Computed values

Compound	Space group	Theory	Cell volume per atom [Å³ per atom]
C₁₄H₁₈N₂O₅	P1̄, #2	r2SCAN+rVV10	8.4
Cs3KTe2O8	P-3m1	r2SCAN	22.4